- Y3Te2 in R-3m: r2SCAN+rVV10 plasma frequency 1.95 eV, rms Fermi velocity 2.86 ×10⁵ m/s, resistivity times mean free path 39.4 ×10⁻¹⁶ Ω m², lowest plasma frequency 1.79 eV, highest plasma frequency 2.02 eV, resistivity times mean free path along best axis 35.3 ×10⁻¹⁶ Ω m²
- beryllium telluride in #136, (301) surface: r2SCAN+rVV10 surface energy 0.47 J/m2
- Hf2CuN in #63: DFT-PBEsol volume 14.1 Å³/atom
- Ca6MgCu2 in #71: DFT-r2SCAN formation energy -0.05 eV/atom
- GdGaxSc1−xO3 (x = 0.875) in #62, randomly mixed alloy: DFT-r2SCAN formation energy -3.04 eV/atom
- FeRh5Pt4 in P4/mmm: DFT-r2SCAN (remark: metallic, and in good metals electrons carry most of the heat) bulk over shear modulus 2.49, longitudinal sound speed 5.04 km/s, transverse sound speed 2.58 km/s, mean sound speed 2.89 km/s, Debye temperature 355 K, minimum lattice thermal conductivity 0.97 W/(m K)
- Ba8Au5F in #82: DFT-r2SCAN plasma frequency 1.66 eV, rms Fermi velocity 2.59 ×10⁵ m/s, resistivity times mean free path 49.6 ×10⁻¹⁶ Ω m², lowest plasma frequency 1.55 eV, highest plasma frequency 1.71 eV, resistivity times mean free path along best axis 47.4 ×10⁻¹⁶ Ω m²
- Rb2AuBi in #63: r2SCAN+rVV10 mean on site force constant (Rb) 23 N/m, mean on site force constant (Au) 67 N/m, mean on site force constant (Bi) 87 N/m